Calculated properties

With DFT (r2SCAN), we obtain for Zr2CoCuSn2 [P3m1, trigonal] a negative of the ratio of the real to the imaginary part of the permittivity at 633 nm of 0.00, a reflectivity at 633 nm of 50 % and a visible light transmittance of a 10 nm thick film of 20 %.